{"formula": "MgNa4O6Te", "sg": "C2", "case": "F_O center, site 4c at 0.24 0.35 0.71", "xc": "r2SCAN with HSE06 band edges", "unpaired-electron count n_unp at a net charge of +1": 0.00, "unpaired-electron count n_unp at a net charge of 0": 1, "unpaired-electron count n_unp at a net charge of -1": 0.00}
{"formula": "Ba3CF7O3Sc", "sg": "Cmcm", "case": "Vac_F center, site 16h at 0.12 0.24 0.5", "xc": "r2SCAN with HSE06 band edges", "unpaired-electron count n_unp at a net charge of +1": 0.00, "unpaired-electron count n_unp at a net charge of 0": 1, "unpaired-electron count n_unp at a net charge of -1": 0.00}
{"formula": "CdMgSe4Zn2", "sg": "I-42m", "case": "Li_Cd center", "xc": "r2SCAN+rVV10 with HSE06 band edges", "remark": "further charges may be stable", "unpaired-electron count n_unp at a net charge of 0": 1, "unpaired-electron count n_unp at a net charge of -1": 0.00}
{"formula": "triclinic BiNbO4", "case": "Vac_Nb center, site 2i at 0.26 0.67 0.18", "xc": "r2SCAN with HSE06 band edges", "remark": "further charges may be stable", "unpaired-electron count n_unp at a net charge of -1": 2, "unpaired-electron count n_unp at a net charge of -5": 0.00}